Calculated properties

| compound | space group | method | result |
|---|---|---|---|
| C5H3AgO3 | No. 14 | r²SCAN+rVV10 | energy above hull 294 meV/atom; cohesive energy 5.14 eV/atom; density 2.95 g/cm³ |
| Ca3Na2PaS6 | No. 12 | r²SCAN | energy above hull 8 meV/atom; cohesive energy 4.81 eV/atom; density 3.53 g/cm³; formation energy with spin-orbit coupling -2.101 eV/atom |
| Li2NbRu2Si2Ta | No. 115 | r²SCAN | energy above hull 0.0 meV/atom; cohesive energy 5.49 eV/atom; density 8.35 g/cm³; formation energy with spin-orbit coupling -0.559 eV/atom |
| CuGaF5 | Immm | r²SCAN+U | energy above hull 54 meV/atom; density 4.42 g/cm³ |